{"compound": "Ni3Sn2 alloyed with Ga at 4 of 8 Sn positions", "method": "r²SCAN", "volume change on formation from the elements [%]": -12.2, "enthalpy of formation [eV/atom]": -0.298, "energy relative to competing phases [eV/atom]": 0.020}
{"compound": "Sc3Cu8In", "space_group": "P3m1", "method": "r²SCAN", "energy above the hull (EAH) [meV atom⁻¹]": 31, "cohesion energy [eV atom⁻¹]": 4.06, "Fermi-level density of states [per eV per atom]": 0.52, "bare Sommerfeld coefficient [mJ/(mol K²)]": 14.8, "D_calc [g/cc]": 7.17}
{"compound": "intermetallic CoRhNi10", "space_group": "I4/mmm, no. 139", "method": "PBEsol+DMFT", "Sommerfeld coefficient [mJ/(mol K²)]": 205.7}
{"compound": "intermetallic V4Ni15Cu", "space_group": "P4/mmm, no. 123", "method": "r²SCAN", "energy above the hull (EAH) [meV atom⁻¹]": 33, "cohesion energy [eV atom⁻¹]": 4.76, "Fermi-level density of states [per eV per atom]": 0.64, "bare Sommerfeld coefficient [mJ/(mol K²)]": 30.4, "D_calc [g/cc]": 8.77}
{"compound": "B2C2Er", "space_group": "P4/mbm, no. 127", "method": "r²SCAN", "energy above the hull (EAH) [meV atom⁻¹]": 0.0, "Fermi-level density of states [per eV per atom]": 0.17, "bare Sommerfeld coefficient [mJ/(mol K²)]": 1.95, "D_calc [g/cc]": 7.14}
{"compound": "thallium uranium titanium sulfide Tl2U2TiS6", "space_group": "C2/m, no. 12", "method": "r2SCAN+rVV10", "energy above the hull (EAH) [meV atom⁻¹]": 75, "cohesion energy [eV atom⁻¹]": 5.02, "Fermi-level density of states [per eV per atom]": 0.34, "bare Sommerfeld coefficient [mJ/(mol K²)]": 8.9, "D_calc [g/cc]": 6.44, "DFT+SOC formation energy [eV atom⁻¹]": -1.349}
{"compound": "intermetallic Zr3NiRu2Ga3", "space_group": "P-62m, no. 189", "method": "r²SCAN", "energy above the hull (EAH) [meV atom⁻¹]": 35, "cohesion energy [eV atom⁻¹]": 5.43, "Fermi-level density of states [per eV per atom]": 0.63, "bare Sommerfeld coefficient [mJ/(mol K²)]": 13.41, "D_calc [g/cc]": 8.36}
{"compound": "intermetallic BaCaIrGa", "space_group": "R3m, no. 160", "method": "r2SCAN+rVV10", "energy above the hull (EAH) [meV atom⁻¹]": 61, "cohesion energy [eV atom⁻¹]": 4.22, "Fermi-level density of states [per eV per atom]": 0.60, "bare Sommerfeld coefficient [mJ/(mol K²)]": 5.68, "D_calc [g/cc]": 5.71, "DFT+SOC formation energy [eV atom⁻¹]": -0.446}